Within r2SCAN meta-GGA, La2Ni3PdGe4 (space group #115) is found to have a mean atomic volume of 18 A^3/atom.